Compound & Symmetry & Functional & Result \\
\hline
Na6CdF12 & R-3 & DFT-r2SCAN & energy above hull 47 meV/atom; cohesive energy 3.17 eV/atom; states at Fermi level 0.23 per eV per atom; unenhanced Sommerfeld coefficient 10.5 mJ/(mol K²); density 2.99 g/cm³ \\
Zn$_{2}$EuGe$_{2}$ & I4/mmm, no. 139 & DFT-r2SCAN & energy above hull 6 meV/atom; cohesive energy 3.02 eV/atom; states at Fermi level 0.29 per eV per atom; unenhanced Sommerfeld coefficient 3.45 mJ/(mol K²); density 7.28 g/cm³ \\
Cs3LiPu2Cl9 & P-3m1 & r²SCAN+U & energy above hull 0.0 meV/atom; states at Fermi level 0.38 per eV per atom; unenhanced Sommerfeld coefficient 13.5 mJ/(mol K²); density 4.20 g/cm³; states at Fermi level with spin-orbit coupling 0.41 per eV per atom \\
SnRh$_{2}$U$_{2}$ & P4/mbm, no. 127 & DFT-r2SCAN & energy above hull 32 meV/atom; cohesive energy 5.64 eV/atom; states at Fermi level 1.03 per eV per atom; unenhanced Sommerfeld coefficient 12.20 mJ/(mol K²); density 12.62 g/cm³; formation energy with spin-orbit coupling -0.654 eV/atom \\
BiLa$_{3}$Te$_{2}$ & Immm, no. 71 & r²SCAN+rVV10 & energy above hull 0.0 meV/atom; cohesive energy 5.05 eV/atom; states at Fermi level 0.55 per eV per atom; unenhanced Sommerfeld coefficient 7.80 mJ/(mol K²); density 7.04 g/cm³; formation energy with spin-orbit coupling -1.669 eV/atom \\
Sr$_{12}$P$_{5}$N$_{2}$ & C2/m, no. 12 & r²SCAN+rVV10 & energy above hull 57 meV/atom; cohesive energy 3.69 eV/atom; states at Fermi level 0.19 per eV per atom; unenhanced Sommerfeld coefficient 8.6 mJ/(mol K²); density 3.46 g/cm³ \\
LiY3Tl4 & R-3m & DFT-r2SCAN & energy above hull 8 meV/atom; cohesive energy 3.22 eV/atom; states at Fermi level 0.40 per eV per atom; unenhanced Sommerfeld coefficient 7.52 mJ/(mol K²); density 8.76 g/cm³; formation energy with spin-orbit coupling -0.488 eV/atom \\
Ag$_{5}$Pd$_{6}$Nb & Cmmm, no. 65 & DFT-r2SCAN & energy above hull 54 meV/atom; cohesive energy 3.94 eV/atom; states at Fermi level 0.31 per eV per atom; unenhanced Sommerfeld coefficient 8.6 mJ/(mol K²); density 10.99 g/cm³ \\
Pt$_{3}$Ni & Pnma, no. 62 & DFT-r2SCAN & energy above hull 56 meV/atom; cohesive energy 5.47 eV/atom; states at Fermi level 0.95 per eV per atom; unenhanced Sommerfeld coefficient 8.96 mJ/(mol K²); density 18.49 g/cm³; formation energy with spin-orbit coupling -0.036 eV/atom \\
Y$_{2}$GeSi & Pmc2$_{1}$, no. 26 & DFT-r2SCAN & energy above hull 7 meV/atom; cohesive energy 5.13 eV/atom; states at Fermi level 0.43 per eV per atom; unenhanced Sommerfeld coefficient 4.04 mJ/(mol K²); density 5.21 g/cm³ \\
InY$_{2}$LaN & P4/mmm, no. 123 & DFT-r2SCAN & energy above hull 46 meV/atom; cohesive energy 4.96 eV/atom; states at Fermi level 0.41 per eV per atom; unenhanced Sommerfeld coefficient 4.85 mJ/(mol K²); density 6.16 g/cm³ \\
GeVSe$_{4}$ & P2/m, no. 10 & r²SCAN+rVV10 & energy above hull 96 meV/atom; cohesive energy 3.78 eV/atom; states at Fermi level 0.52 per eV per atom; unenhanced Sommerfeld coefficient 7.38 mJ/(mol K²); density 5.48 g/cm³ \\
Sn$_{3}$Ag$_{8}$ & C2/m, no. 12 & DFT-r2SCAN & energy above hull 54 meV/atom; cohesive energy 2.92 eV/atom; states at Fermi level 0.32 per eV per atom; unenhanced Sommerfeld coefficient 8.1 mJ/(mol K²); density 9.62 g/cm³; formation energy with spin-orbit coupling 0.056 eV/atom \\
Sc4RuPd2Sn & R-3m & DFT-r2SCAN & energy above hull 61 meV/atom; cohesive energy 5.02 eV/atom; states at Fermi level 0.28 per eV per atom; unenhanced Sommerfeld coefficient 5.28 mJ/(mol K²); density 6.82 g/cm³; formation energy with spin-orbit coupling -0.779 eV/atom \\
SnSr$_{6}$Ge$_{2}$ & Immm, no. 71 & DFT-r2SCAN & energy above hull 85 meV/atom; cohesive energy 3.02 eV/atom; states at Fermi level 0.18 per eV per atom; unenhanced Sommerfeld coefficient 3.87 mJ/(mol K²); density 4.03 g/cm³; formation energy with spin-orbit coupling -0.599 eV/atom \\
Sn$_{2}$Co$_{2}$Ti & Pmmn, no. 59 & DFT-r2SCAN & energy above hull 90 meV/atom; cohesive energy 4.34 eV/atom; states at Fermi level 0.29 per eV per atom; unenhanced Sommerfeld coefficient 3.45 mJ/(mol K²); density 8.15 g/cm³; formation energy with spin-orbit coupling -0.208 eV/atom \\
Hf$_{2}$Sb & I4/mmm, no. 139 & DFT-r2SCAN & energy above hull 68 meV/atom; cohesive energy 5.55 eV/atom; states at Fermi level 0.49 per eV per atom; unenhanced Sommerfeld coefficient 3.48 mJ/(mol K²); density 12.23 g/cm³; formation energy with spin-orbit coupling -0.459 eV/atom \\
Ag$_{2}$Pd$_{5}$Mn & I4/mmm, no. 139 & DFT-r2SCAN & energy above hull 8 meV/atom; cohesive energy 3.90 eV/atom; states at Fermi level 0.71 per eV per atom; unenhanced Sommerfeld coefficient 13.36 mJ/(mol K²); density 10.79 g/cm³ \\
ZrScAs$_{2}$ & P4/mmm, no. 123 & DFT-r2SCAN & energy above hull 16 meV/atom; cohesive energy 5.32 eV/atom; states at Fermi level 0.36 per eV per atom; unenhanced Sommerfeld coefficient 3.44 mJ/(mol K²); density 5.84 g/cm³ \\
Ru$_{2}$NbSc & P4/mmm, no. 123 & DFT-r2SCAN & energy above hull 9 meV/atom; cohesive energy 6.35 eV/atom; states at Fermi level 0.24 per eV per atom; unenhanced Sommerfeld coefficient 2.32 mJ/(mol K²); density 8.80 g/cm³ \\
La8Co2Ag3 & C2/m & DFT-r2SCAN & energy above hull 98 meV/atom; cohesive energy 3.86 eV/atom; states at Fermi level 0.93 per eV per atom; unenhanced Sommerfeld coefficient 28.5 mJ/(mol K²); density 6.68 g/cm³ \\
ScMn$_{3}$Mg$_{2}$S$_{8}$ & C2/m, no. 12 & DFT-r2SCAN & energy above hull 64 meV/atom; cohesive energy 4.21 eV/atom; states at Fermi level 0.19 per eV per atom; unenhanced Sommerfeld coefficient 6.2 mJ/(mol K²); density 3.06 g/cm³ \\
AlGaAu$_{2}$La & P4/nmm, no. 129 & DFT-r2SCAN & energy above hull 10 meV/atom; cohesive energy 4.24 eV/atom; states at Fermi level 0.53 per eV per atom; unenhanced Sommerfeld coefficient 6.20 mJ/(mol K²); density 10.04 g/cm³; formation energy with spin-orbit coupling -0.825 eV/atom \\
NbAu2 & I4/mmm & DFT-r2SCAN & energy above hull 22 meV/atom; cohesive energy 4.57 eV/atom; states at Fermi level 0.61 per eV per atom; unenhanced Sommerfeld coefficient 4.32 mJ/(mol K²); density 15.43 g/cm³; formation energy with spin-orbit coupling -0.173 eV/atom \\